Simulation summary

Formula  Space group  System  Method  Remark  Result  lab value
CoPt4Be  P4/mmm  -  r2SCAN  -  electrons per atom (filled shells, Co 3d) 7.6; band centre from the Fermi level (filled shells, Co 3d) -2.86 eV; electrons per atom (filled shells, Pt 5d) 9.0; band centre from the Fermi level (filled shells, Pt 5d) -3.52 eV  -
HfO2–TiO2–Al2O3 glass (69.2 mol% HfO2, 20.9 mol% TiO2, 9.9 mol% Al2O3)  -  -  r2SCAN+rVV10  a learned potential made the glass  Cahill-Pohl minimum thermal conductivity at 300 K 0.99 W/(m K); Cahill-Pohl minimum thermal conductivity at high temperature 1.1 W/(m K); longitudinal speed of sound 5.13 km/s; transverse speed of sound 2.61 km/s  -
Bi2Sn3S6  C2/m  -  r2SCAN+rVV10  -  electrons per atom (filled shells, Bi 6s) 2.0; band centre from the valence band top (filled shells, Bi 6s) -10.94 eV; electrons per atom (filled shells, Bi 6p) 2.2; electrons per atom (filled shells, Sn 5s) 1.9; band centre from the valence band top (filled shells, Sn 5s) -5.93 eV; electrons per atom (filled shells, Sn 5p) 1.7  -
Ca3LaZn8  R3m, rhombohedral  -  r2SCAN  -  states at the Fermi level per eV per atom of its element (Ca 3d) 0.63; states at the Fermi level per eV per atom of its element (La 5d) 1.04; states at the Fermi level per eV per atom of its element (La 4f) 0.14; states at the Fermi level per eV per atom of its element (Zn 3d) 0.009  -
alpha-La2W2O9  -  W-site Nb (Nb(W)), Wyckoff site 2i, x = 0.34, y = 0.35, z = 0.8  r2SCAN with HSE06 band edges  -  transition level below conduction band (+1/0) 4.13 eV; transition level above valence band (0/-1) 1.05 eV; transition level below conduction band (0/-1) 3.44 eV  -
FeCo4Pt  P-6, hexagonal  -  r2SCAN  -  density 11.39 g/cm³; energy above competing phases 125 meV/atom; cohesive energy 4.90 eV/atom; states at Fermi level 0.78 per eV per atom  -
gamma-sulfur trioxide trimer  -  -  r2SCAN+rVV10  -  formation energy -1.16 eV per atom  formation enthalpy -109.34 kcal/mol for SO3 (γ, 298 K)
Cu2CdSnSe2S2  C2, monoclinic  Cd-site Dy (Dy(Cd)), under the most favorable growth conditions for the defect  r2SCAN with HSE06 band edges  -  formation energy with Fermi level at valence band top (charge +1) 0.68 eV; formation energy with Fermi level at valence band top (charge 0) 1.53 eV; formation energy with Fermi level at valence band top (charge -1) 3.13 eV  -
Cs3Pb2US6  C2/m, monoclinic  -  HSE06  -  calculated band gap 2.27 eV  -
V(BF4)2  C2/c, monoclinic  -  HSE06  -  calculated band gap 5.28 eV  -
Rb2Ca2US6  C2/m, monoclinic  -  r2SCAN+rVV10  -  mean Bader basin volume (Rb) 28.5 Å³; mean Bader basin volume (Ca) 13.4 Å³; mean Bader basin volume (U) 17.3 Å³; mean Bader basin volume (S) 34.2 Å³  -
Au2Si  Cmcm, orthorhombic  -  r2SCAN+rVV10  doubtful: it includes the strain energy of another functional's geometry  formation energy 0.10 eV per atom  -
RbNaZn2P2  P-3m1  self-trapped electron  r2SCAN  no self-trapped carrier was found  trapping energy 0.00 eV  -
BaRh4P2  P42/mnm, tetragonal  -  r2SCAN  -  interband ε2 (3 eV) 11; interband ε2 (5 eV) 6.7  -
Rb2ThMo3O12  C2/c, monoclinic  -  r2SCAN  -  electron density of states mass 7.2 m_e; effective density of conduction states at 300 K 4.9e+20 per cm³; distance to the next conduction band 0.02 eV; hole mass 9.2 m_e; hole density of states mass 11 m_e; effective density of valence states at 300 K 9.2e+20 per cm³  -
HgC4N3H5Cl2  P21/m  -  r2SCAN+rVV10  -  mean Bader basin volume (Hg) 19.7 Å³; mean Bader basin volume (C) 9.0 Å³; mean Bader basin volume (N) 14.5 Å³; mean Bader basin volume (H) 4.6 Å³; mean Bader basin volume (Cl) 29.3 Å³  -